Computed values

r2SCAN+U predicts that BiCrTeO6 in #163 has a heat capacity at 50 K and constant volume of 28.8 J/(mol K), a heat capacity at 100 K and constant volume of 66.6 J/(mol K), a heat capacity at 200 K and constant volume of 129.6 J/(mol K), a heat capacity at 298 K and constant volume of 167.4 J/(mol K), a heat capacity at 600 K and constant volume of 207.0 J/(mol K) and a heat capacity at 1000 K and constant volume of 217.8 J/(mol K).

PBEsol+DMFT predicts that Li2Cu3Ni3 in #69 has a coefficient of the T-linear term in the electronic heat capacity of 20.944 mJ/(mol K²).

PBEsol+DMFT predicts that Pt4NiCu3 in #123 has a coefficient of the T-linear term in the electronic heat capacity of 35.712 mJ/(mol K²).

r2SCAN gives SrCuP in #194 a phonon entropy at 50 K of 8.7 J/(mol K), a phonon entropy at 100 K of 32.4 J/(mol K), a phonon entropy at 200 K of 72.3 J/(mol K), a phonon entropy at 298 K of 99.6 J/(mol K), a phonon entropy at 600 K of 150.0 J/(mol K) and a phonon entropy at 1000 K of 187.8 J/(mol K).

r2SCAN predicts that La2Co4Ge3Sb in P4mm has a hull distance of 74 meV atom⁻¹, a cohesive energy (E_coh) of 4.62 eV/atom, a total density of states (TDOS) at EF of 0.52 per eV per atom, a bare Sommerfeld coefficient of 12.2 mJ/(mol K²), a D_calc of 7.79 g cm⁻³ and a formation energy per atom including spin-orbit coupling of -0.523 eV/atom.

r2SCAN predicts that YV2Fe10 in #71 has a hull distance of 63 meV atom⁻¹, a cohesive energy (E_coh) of 4.65 eV/atom, a total density of states (TDOS) at EF of 0.53 per eV per atom, a bare Sommerfeld coefficient of 16.1 mJ/(mol K²) and a D_calc of 7.12 g cm⁻³.

r2SCAN+rVV10 predicts that Pd3AuBi6Sb2 in #148 has a hull distance of 26 meV atom⁻¹, a cohesive energy (E_coh) of 3.35 eV/atom, a total density of states (TDOS) at EF of 0.39 per eV per atom, a bare Sommerfeld coefficient of 11.0 mJ/(mol K²), a D_calc of 10.99 g cm⁻³ and a formation energy per atom including spin-orbit coupling of -0.158 eV/atom.

r2SCAN gives ordered W0.2Mo0.8Rh in #123 a hull distance of 17 meV atom⁻¹, a cohesive energy (E_coh) of 5.95 eV/atom, a total density of states (TDOS) at EF of 0.48 per eV per atom, a bare Sommerfeld coefficient of 2.28 mJ/(mol K²), a D_calc of 12.38 g cm⁻³ and a formation energy per atom including spin-orbit coupling of -0.174 eV/atom.

r2SCAN predicts that Nd3InC in #221 has a hull distance of 0.0 meV atom⁻¹, a total density of states (TDOS) at EF of 0.30 per eV per atom, a bare Sommerfeld coefficient of 3.50 mJ/(mol K²) and a D_calc of 6.87 g cm⁻³.

PBEsol+DMFT predicts that Ti3VC3N in R3m has a coefficient of the T-linear term in the electronic heat capacity of 7.024 mJ/(mol K²).

r2SCAN predicts that Ag3MnPd3O8 in #12 has a hull distance of 99 meV atom⁻¹, a cohesive energy (E_coh) of 3.78 eV/atom, a total density of states (TDOS) at EF of 0.019 per eV per atom, a bare Sommerfeld coefficient of 0.8 mJ/(mol K²) and a D_calc of 6.73 g cm⁻³.

r2SCAN gives SrCeZn4 in #44 a hull distance of 12 meV atom⁻¹, a cohesive energy (E_coh) of 2.23 eV/atom, a total density of states (TDOS) at EF of 0.79 per eV per atom, a bare Sommerfeld coefficient of 11.16 mJ/(mol K²) and a D_calc of 6.03 g cm⁻³.